First-principles data

Compound, Space group, System, Theory, Remark, Result
Ru3CuGa4, Pmmm, -, r²SCAN, -, gallium 4p occupation number per atom 2.1; band center ε_4p − EF of occupied Ga states -4.42 eV
InMg2AgTe4, I-42m, -, HSE, -, volume 34.0 Å^3/atom
ThNF, R-3m, "O on N's site, in the growth that favours it most", r2SCAN with HSE06 band edges, further charges may be stable, defect formation energy of the +1 charge state for EF at the valence band edge -2.49 eV
Bi3Ca2Ba2, C2/m, -, r2SCAN+rVV10, -, hull distance 45 meV atom⁻¹; cohesive energy 3.46 eV atom⁻¹; crystallographic density Dx 5.80 g/cm^3; formation energy per atom including spin-orbit coupling -1.079 eV atom⁻¹